Computed values

SnGa2MgAs4 (I-42m), point defect O_As by r2SCAN+rVV10 with HSE06 band edges → ZPL position for electron capture by a center of charge 0 0.73 eV, Franck–Condon shift for electron capture at charge 0 0.44 eV, average phonon energy for electron capture in charge state 0 22 meV, lower bound to the Huang-Rhys S factor for electron capture at a centre in charge state 0 20.4, classical electron capture barrier for charge state 0 0.05 eV
Pt3Ca2O8 (R-3m), point defect V_O, site 6c at 0 0 0.1 by r2SCAN with HSE06 band edges (remark: further charges may be stable) → ZPL (h⁺ capture at q = -1) 1.63 eV, relaxation energy E_rel (hole capture, initial charge -1) 0.47 eV, average phonon energy ⟨ħω⟩ for hole trapping at a defect of charge -1 39 meV, lower limit on the Huang–Rhys factor for hole capture by a center of charge -1 12.1, classical NMP hole-capture barrier (initial charge state -1) 0.73 eV, vertical emission energy for radiative hole capture by the -1 state 1.17 eV
beta-silicon nitride, point defect Au_Si by HSE06 → ZPL (h⁺ capture at q = -3) 3.37 eV, relaxation energy E_rel (hole capture, initial charge -3) 0.99 eV, average phonon energy ⟨ħω⟩ for hole trapping at a defect of charge -3 64 meV, classical NMP hole-capture barrier (initial charge state -3) 1.43 eV, vertical emission energy for radiative hole capture by the -3 state 2.38 eV, FWHM at 300 K of the luminescence from hole capture by a centre of charge -3 0.64 eV
beta-germanium(IV) nitride, point defect S_N, site 6h at 0.33 0.3 0.25 by r2SCAN with HSE06 band edges (remark: further charges may be stable) → ZPL (h⁺ capture at q = 0) 3.32 eV, relaxation energy E_rel (hole capture, initial charge 0) 1.71 eV, average phonon energy ⟨ħω⟩ for hole trapping at a defect of charge 0 41 meV, lower limit on the Huang–Rhys factor for hole capture by a center of charge 0 42.1
ordered ZnTe0.125Se0.875 (F-43m), point defect Te_Zn, site 16e at 0.62 0.62 0.62 by r2SCAN with HSE06 band edges (remark: further charges may be stable) → ZPL position for electron capture by a center of charge +1 1.47 eV, Franck–Condon shift for electron capture at charge +1 0.36 eV, average phonon energy for electron capture in charge state +1 19 meV, classical electron capture barrier for charge state +1 0.86 eV, luminescence peak if a centre of charge +1 captures an electron radiatively 1.11 eV, full width at half maximum of the emission band at 300 K for electron capture at charge +1 0.33 eV
SrCuSbOSe2 (P21/m), V on Cu's site by r2SCAN with HSE06 band edges (remark: further charges may be stable) → ZPL (h⁺ capture at q = +1) 1.13 eV, relaxation energy E_rel (hole capture, initial charge +1) 0.46 eV, average phonon energy ⟨ħω⟩ for hole trapping at a defect of charge +1 21 meV, lower limit on the Huang–Rhys factor for hole capture by a center of charge +1 22.0, classical NMP hole-capture barrier (initial charge state +1) 0.24 eV, vertical emission energy for radiative hole capture by the +1 state 0.67 eV
STO (R-3c), point defect Ti_i by r2SCAN with HSE06 band edges (remark: further charges may be stable; By its imaginary polar vibration the perfect crystal would distort at 0 K, and these numbers are for the undistorted form) → ZPL (h⁺ capture at q = +3) 2.67 eV, relaxation energy E_rel (hole capture, initial charge +3) 0.78 eV, average phonon energy ⟨ħω⟩ for hole trapping at a defect of charge +3 61 meV, lower limit on the Huang–Rhys factor for hole capture by a center of charge +3 12.7, classical NMP hole-capture barrier (initial charge state +3) 1.15 eV, vertical emission energy for radiative hole capture by the +3 state 1.89 eV
Lu3Al5O12 garnet, point defect V_O by r2SCAN with HSE06 band edges (remark: further charges may be stable) → ZPL (h⁺ capture at q = +1) 3.43 eV, relaxation energy E_rel (hole capture, initial charge +1) 1.78 eV, average phonon energy ⟨ħω⟩ for hole trapping at a defect of charge +1 50 meV, lower limit on the Huang–Rhys factor for hole capture by a center of charge +1 35.7, classical NMP hole-capture barrier (initial charge state +1) 0.38 eV, vertical emission energy for radiative hole capture by the +1 state 1.65 eV
β-yttrium trifluoride, point defect Mg_Y by HSE06 (remark: further charges may be stable) → ZPL position for electron capture by a center of charge 0 8.76 eV, Franck–Condon shift for electron capture at charge 0 2.98 eV, average phonon energy for electron capture in charge state 0 59 meV, lower bound to the Huang-Rhys S factor for electron capture at a centre in charge state 0 50.3, classical electron capture barrier for charge state 0 2.81 eV, luminescence peak if a centre of charge 0 captures an electron radiatively 5.78 eV
scheelite-type LuVO4 (I41/a), Mo on V's site by r2SCAN with HSE06 band edges (remark: further charges may be stable) → ZPL (h⁺ capture at q = 0) 3.27 eV, relaxation energy E_rel (hole capture, initial charge 0) 0.80 eV, average phonon energy ⟨ħω⟩ for hole trapping at a defect of charge 0 87 meV, lower limit on the Huang–Rhys factor for hole capture by a center of charge 0 9.1, classical NMP hole-capture barrier (initial charge state 0) 1.92 eV, vertical emission energy for radiative hole capture by the 0 state 2.48 eV
CdCu2GeSe2S2 (C2), point defect Co_Cu by r2SCAN with HSE06 band edges (remark: further charges may be stable) → ZPL (h⁺ capture at q = 0) 0.90 eV, relaxation energy E_rel (hole capture, initial charge 0) 0.16 eV, average phonon energy ⟨ħω⟩ for hole trapping at a defect of charge 0 20 meV, lower limit on the Huang–Rhys factor for hole capture by a center of charge 0 8.2, classical NMP hole-capture barrier (initial charge state 0) 0.85 eV, vertical emission energy for radiative hole capture by the 0 state 0.74 eV
Li2Mg2S3O12 (Pbcn), point defect F_O, site 8d at 0.06 0.45 0.64 by r2SCAN with HSE06 band edges → ZPL position for electron capture by a center of charge 0 3.89 eV, Franck–Condon shift for electron capture at charge 0 2.16 eV, average phonon energy for electron capture in charge state 0 84 meV, lower bound to the Huang-Rhys S factor for electron capture at a centre in charge state 0 25.7, classical electron capture barrier for charge state 0 0.34 eV, luminescence peak if a centre of charge 0 captures an electron radiatively 1.73 eV
brannerite-type zinc metavanadate, point defect N_O, site 4i at 0.35 0 0.89 by r2SCAN with HSE06 band edges → ZPL position for electron capture by a center of charge 0 2.06 eV, Franck–Condon shift for electron capture at charge 0 0.93 eV, average phonon energy for electron capture in charge state 0 72 meV, lower bound to the Huang-Rhys S factor for electron capture at a centre in charge state 0 12.8, classical electron capture barrier for charge state 0 0.34 eV, luminescence peak if a centre of charge 0 captures an electron radiatively 1.13 eV
HgAg2GeS4 (I-42m), point defect Ge_Hg by r2SCAN with HSE06 band edges (remark: further charges may be stable) → ZPL (h⁺ capture at q = +1) 0.66 eV, relaxation energy E_rel (hole capture, initial charge +1) 0.51 eV, average phonon energy ⟨ħω⟩ for hole trapping at a defect of charge +1 24 meV, lower limit on the Huang–Rhys factor for hole capture by a center of charge +1 21.6, classical NMP hole-capture barrier (initial charge state +1) 0.01 eV
magnesium telluromolybdate (P21212), point defect V_O, site 4c at 0.15 0.28 0.57 by r2SCAN+rVV10 with HSE06 band edges (remark: further charges may be stable) → ZPL (h⁺ capture at q = +1) 2.74 eV, relaxation energy E_rel (hole capture, initial charge +1) 1.11 eV, average phonon energy ⟨ħω⟩ for hole trapping at a defect of charge +1 70 meV, lower limit on the Huang–Rhys factor for hole capture by a center of charge +1 15.9, classical NMP hole-capture barrier (initial charge state +1) 0.59 eV, vertical emission energy for radiative hole capture by the +1 state 1.63 eV
AgLa3SiS7 (P63), point defect P_Si by r2SCAN with HSE06 band edges (remark: further charges may be stable) → ZPL (h⁺ capture at q = -3) 2.33 eV, relaxation energy E_rel (hole capture, initial charge -3) 0.65 eV, average phonon energy ⟨ħω⟩ for hole trapping at a defect of charge -3 26 meV, lower limit on the Huang–Rhys factor for hole capture by a center of charge -3 24.7, classical NMP hole-capture barrier (initial charge state -3) 1.09 eV, vertical emission energy for radiative hole capture by the -3 state 1.68 eV
boron trioxide-II, point defect V_O, site 4a at 0 0.25 0.93 by r2SCAN with HSE06 band edges (remark: further charges may be stable) → ZPL (h⁺ capture at q = -1) 7.03 eV, relaxation energy E_rel (hole capture, initial charge -1) 2.42 eV, average phonon energy ⟨ħω⟩ for hole trapping at a defect of charge -1 96 meV, lower limit on the Huang–Rhys factor for hole capture by a center of charge -1 25.2, classical NMP hole-capture barrier (initial charge state -1) 2.20 eV, vertical emission energy for radiative hole capture by the -1 state 4.61 eV
rutile (titania), point defect C_i by r2SCAN with HSE06 band edges → ZPL (h⁺ capture at q = +3) 3.09 eV, relaxation energy E_rel (hole capture, initial charge +3) 0.77 eV, average phonon energy ⟨ħω⟩ for hole trapping at a defect of charge +3 87 meV, lower limit on the Huang–Rhys factor for hole capture by a center of charge +3 8.9, classical NMP hole-capture barrier (initial charge state +3) 1.75 eV, vertical emission energy for radiative hole capture by the +3 state 2.32 eV
GaAlP2 (R3m), Cr on Ga's site by r2SCAN with HSE06 band edges → ZPL (h⁺ capture at q = -1) 1.42 eV, relaxation energy E_rel (hole capture, initial charge -1) 0.16 eV, average phonon energy ⟨ħω⟩ for hole trapping at a defect of charge -1 36 meV, lower limit on the Huang–Rhys factor for hole capture by a center of charge -1 4.4, classical NMP hole-capture barrier (initial charge state -1) 2.51 eV, vertical emission energy for radiative hole capture by the -1 state 1.26 eV
HfAg2F6 (P-62m), point defect V_F, site 3g at 0.66 0 0.5 by r2SCAN with HSE06 band edges → ZPL (h⁺ capture at q = -1) 3.36 eV, relaxation energy E_rel (hole capture, initial charge -1) 0.95 eV, average phonon energy ⟨ħω⟩ for hole trapping at a defect of charge -1 34 meV, lower limit on the Huang–Rhys factor for hole capture by a center of charge -1 27.6, classical NMP hole-capture barrier (initial charge state -1) 1.52 eV, vertical emission energy for radiative hole capture by the -1 state 2.41 eV
mercury(II) hydroxide nitrate (P21/c), point defect V_O, site 4e at 0.44 0.2 0.5 by r2SCAN+rVV10 with HSE06 band edges (remark: further charges may be stable) → ZPL position for electron capture by a center of charge +1 2.37 eV, Franck–Condon shift for electron capture at charge +1 1.31 eV, average phonon energy for electron capture in charge state +1 95 meV, classical electron capture barrier for charge state +1 0.22 eV, luminescence peak if a centre of charge +1 captures an electron radiatively 1.07 eV, full width at half maximum of the emission band at 300 K for electron capture at charge +1 0.85 eV
Sc(TeO3)F (Pnna), O on F's site by r2SCAN with HSE06 band edges (remark: further charges may be stable) → ZPL position for electron capture by a center of charge 0 3.46 eV, Franck–Condon shift for electron capture at charge 0 1.33 eV, average phonon energy for electron capture in charge state 0 55 meV, lower bound to the Huang-Rhys S factor for electron capture at a centre in charge state 0 24.4, classical electron capture barrier for charge state 0 0.84 eV, luminescence peak if a centre of charge 0 captures an electron radiatively 2.12 eV
silver copper sulfide (Pnma), point defect Co_Cu by r2SCAN with HSE06 band edges → ZPL position for electron capture by a center of charge +1 0.80 eV, Franck–Condon shift for electron capture at charge +1 0.16 eV, average phonon energy for electron capture in charge state +1 19 meV, lower bound to the Huang-Rhys S factor for electron capture at a centre in charge state +1 8.3, classical electron capture barrier for charge state +1 0.64 eV, luminescence peak if a centre of charge +1 captures an electron radiatively 0.64 eV
cubic zinc telluride, point defect Ti_Zn by r2SCAN+rVV10 with HSE06 band edges → ZPL position for electron capture by a center of charge +1 1.55 eV, Franck–Condon shift for electron capture at charge +1 0.15 eV, average phonon energy for electron capture in charge state +1 21 meV, lower bound to the Huang-Rhys S factor for electron capture at a centre in charge state +1 7.1, classical electron capture barrier for charge state +1 3.26 eV, luminescence peak if a centre of charge +1 captures an electron radiatively 1.40 eV